TiPt2Se3Te3 (space group P31m), +2.4% biaxial strain in the (0001) plane
functional: PBEsol+DMFT
Sommerfeld coefficient γ: 2.196 mJ/(mol K²)

BaBi<sub>6</sub>O<sub>4</sub>(PO<sub>4</sub>)<sub>4</sub> (space group P-1)
functional: DFT (r2SCAN)
C<sub>v</sub>(50 K): 149 J/(mol K)
C<sub>v</sub>(100 K): 291 J/(mol K)
C<sub>v</sub>(200 K): 462 J/(mol K)
C<sub>v</sub>(298 K): 561 J/(mol K)
C<sub>v</sub>(600 K): 694 J/(mol K)
C<sub>v</sub>(1000 K): 741 J/(mol K)

TiNb<sub>2</sub>Mn (space group I4/mmm)
functional: DFT (r2SCAN)
E_above_hull: 87 meV per atom
cohesion energy: 5.17 eV per atom
N(E<sub>F</sub>): 0.77 per eV per atom
Sommerfeld parameter γ from the bare DOS at E<sub>F</sub>: 7.28 mJ/(mol K²)
D<sub>calc</sub>: 7.61 g/cc

melt-quenched amorphous ZrSiO (atomic ratio Zr:Si:O = 16.7:16.7:66.7)
functional: r2SCAN+rVV10
remark: a learned potential made the glass
vibrational entropy (300 K): 1.98 k_B per atom
E<sub>ZPE</sub>: 86.2 meV per atom

BaIn<sub>2</sub>Ga (space group Amm2)
functional: DFT (r2SCAN)
E_above_hull: 127 meV per atom
cohesion energy: 2.86 eV per atom
N(E<sub>F</sub>): 0.42 per eV per atom
Sommerfeld parameter γ from the bare DOS at E<sub>F</sub>: 3.96 mJ/(mol K²)
D<sub>calc</sub>: 6.33 g/cc

V<sub>2</sub>MnNiIr<sub>2</sub>Al<sub>2</sub> (space group P-4m2)
functional: DFT (r2SCAN)
E_above_hull: 91 meV per atom
cohesion energy: 5.42 eV per atom
N(E<sub>F</sub>): 0.64 per eV per atom
Sommerfeld parameter γ from the bare DOS at E<sub>F</sub>: 12.00 mJ/(mol K²)
D<sub>calc</sub>: 10.24 g/cc
energy of formation including the spin-orbit interaction: -0.589 eV per atom

Ba3Mg4Zn4 (space group Immm)
functional: DFT (r2SCAN)
E_above_hull: 56 meV per atom
cohesion energy: 1.83 eV per atom
N(E<sub>F</sub>): 0.72 per eV per atom
Sommerfeld parameter γ from the bare DOS at E<sub>F</sub>: 18.6 mJ/(mol K²)
D<sub>calc</sub>: 4.10 g/cc

Re<sub>2</sub>O<sub>4</sub>Cl<sub>5</sub> (space group P1)
functional: r2SCAN+rVV10
C<sub>v</sub>(50 K): 85 J/(mol K)
C<sub>v</sub>(100 K): 142 J/(mol K)
C<sub>v</sub>(200 K): 200 J/(mol K)
C<sub>v</sub>(298 K): 226 J/(mol K)
C<sub>v</sub>(600 K): 256 J/(mol K)
C<sub>v</sub>(1000 K): 267 J/(mol K)

CoNiInSb (space group Pmn21)
functional: PBEsol+DMFT
Sommerfeld coefficient γ: 7.340 mJ/(mol K²)

LaNi<sub>2</sub>RuB (space group P4/mmm)
functional: DFT (r2SCAN)
E_above_hull: 114 meV per atom
cohesion energy: 5.45 eV per atom
N(E<sub>F</sub>): 0.26 per eV per atom
Sommerfeld parameter γ from the bare DOS at E<sub>F</sub>: 3.10 mJ/(mol K²)
D<sub>calc</sub>: 8.66 g/cc

LaScGa<sub>2</sub> (space group Fm-3m)
functional: DFT (r2SCAN)
E_above_hull: 126 meV per atom
cohesion energy: 3.99 eV per atom
N(E<sub>F</sub>): 0.46 per eV per atom
Sommerfeld parameter γ from the bare DOS at E<sub>F</sub>: 4.36 mJ/(mol K²)
D<sub>calc</sub>: 5.87 g/cc

Y<sub>3</sub>Ir<sub>2</sub>Ge<sub>4</sub> (space group C2/m)
functional: DFT (r2SCAN)
E_above_hull: 45 meV per atom
cohesion energy: 5.59 eV per atom
N(E<sub>F</sub>): 0.43 per eV per atom
Sommerfeld parameter γ from the bare DOS at E<sub>F</sub>: 9.18 mJ/(mol K²)
D<sub>calc</sub>: 8.78 g/cc
energy of formation including the spin-orbit interaction: -0.904 eV per atom